## YAlB2O6 (C2/c)
r2SCAN+U, at the ground state's structure results
estimated depth of Ce³⁺'s 5d level below the conduction band: 1.14 eV

## Nb3CrB7 (Cmcm)
r2SCAN + spin-orbit coupling results
magnetic anisotropy constant: 0.012 MJ/m³
spin magnetisation: 0.13 T

## ε-diiron carbide (P-31m)
DFT-r2SCAN results
magnetisation: 1.62 T
spin polarisation at Fermi level: -71 %
lab value: Fe2C (ε): saturation moment per atom = 1.15 μB

## ordered K2.5Rb0.5Au2Br0.5Cl0.5 (Imm2)
DFT-PBEsol results
volume: 29.5 Å³ per atom

## Cs3Mn3InAsF9 (I-42m)
DFT-HSE06 results
computed band gap: 1.84 eV

## CoO2 (Pnnm)
r2SCAN+U results
permittivity at 633 nm (ε1): 5.6
permittivity at 633 nm (ε2): 7.3

## ordered NiPtSn0.5Si0.5 (P4mm)
DFT-r2SCAN results
field gradient Vzz (Ni): -2.41 ×10²¹ V/m²
field gradient's asymmetry (Ni): 0.93
quadrupole coupling size (Ni): 9.45 MHz
highest NQR line (Ni): 5.36 MHz
field gradient Vzz (Sn): -7.57 ×10²¹ V/m²
field gradient's asymmetry (Sn): 0.00

## La3Ag2In (P4/mmm)
DFT-r2SCAN results
interband ε2 (0.5 eV): 51
interband ε2 (0.75 eV): 35
interband ε2 (1 eV): 33
interband ε2 (1.25 eV): 30
interband ε2 (1.5 eV): 23
interband ε2 (2 eV): 15

## C4H8O2 (P-1)
r2SCAN+rVV10 results
computed least direct gap: 5.66 eV

## ordered Hf0.5Ti0.5S2 (P2/m), temp. 300 K
r2SCAN+rVV10 results
median free path (heat carriers): 37 nm
median speed (heat carriers): 2.5 km/s
median lifetime (heat carriers): 12 ps

## Y2CoPt4Ga3 (P-4m2)
DFT-r2SCAN results
mean Bader charge (Y): 1.85 e
mean Bader charge (Co): 0.30 e
mean Bader charge (Pt): -1.32 e
mean Bader charge (Ga): 0.42 e

## Cd3Tl2Sb3 (C2/m)
r2SCAN+rVV10 results
rms displacement at 298 K (Sb, a): 0.134 Å
rms displacement at 298 K (Sb, b): 0.134 Å
rms displacement at 298 K (Sb, c): 0.138 Å

## CsPuSeS (R3m)
r2SCAN+rVV10 shifted to the HSE06 gap results
computed onset above band gap: 0.61 eV
onset of direct absorption at 10 per μm: 2.56 eV
direct absorption at 589 nm: 0.00 per μm
efficiency of an ideal solar cell 0.5 μm thick by direct absorption: 10.8 %

## Ba4TiIrO8 (Cmmm), 193Ir Mössbauer parameters
DFT-r2SCAN results
isomer shift against Ir metal (Ir): -1.11 mm/s

## Sr3Pd2Si4 (C2/m)
DFT-r2SCAN results
unscreened plasma energy of free electrons: 3.75 eV
least unscreened plasma energy over polarisations: 1.01 eV
lowest plasmon: 12.92 eV
plasmonic quality −ε1/ε2 at 633 nm: 0.04
sunlight absorbed by an opaque piece: 51 %

## YSc2In9 (P4/mmm)
DFT-r2SCAN results
absorption of a small sphere in water (400 to 700 nm): 14 μm²/μm³
absorption of a small sphere in water (700 to 1350 nm): 3.4 μm²/μm³

## CoNbO3 (R-3)
DFT-r2SCAN results
remark: without LO-TO splitting
highest zone-center phonon frequency: 612 cm⁻¹

## Na2BaCd2Sn2 (R-3m)
DFT-r2SCAN results
volume: 30.1 Å³ per atom

## In2GeSe (P21/m)
r2SCAN+rVV10 results
density: 5.80 g/cm³
energy above competing phases: 132 meV/atom
cohesive energy: 3.20 eV/atom
states at Fermi level: 0.21 per eV per atom

## NdCo2Ge2 (I4/mmm)
DFT-r2SCAN results
interband ε2 (0.5 eV): 53
interband ε2 (0.75 eV): 29
interband ε2 (1 eV): 21
interband ε2 (1.25 eV): 17
interband ε2 (1.5 eV): 14
interband ε2 (2 eV): 13

## Gd2MnCo2 (Immm)
DFT-HSE06 results
remark: doubtful: it relaxed to a cell whose proportions differ from the given one's by over 8%
computed band gap: 0.00 eV

## AgCu2PS4 (I-42m), positive charge carriers (holes)
r2SCAN + spin-orbit coupling results
Seebeck coefficient at 600 K (doping 1e+18 per cm³): 790 μV/K
Seebeck coefficient at 600 K (doping 1e+19 per cm³): 591 μV/K
Seebeck coefficient at 600 K (doping 1e+20 per cm³): 394 μV/K
Seebeck coefficient at 600 K (doping 1e+21 per cm³): 203 μV/K

## Hf3S2Se2Te2 (C2/m)
DFT (LDA) results
density of states within about 0.4 eV of the Fermi level: 0.195 states/eV per atom

## MgFe(SeO4)2 (I-4m2)
r2SCAN+U shifted to the HSE06 gap results
refractive index at 589 nm (across c): 1.83
refractive index at 589 nm (along c): 1.97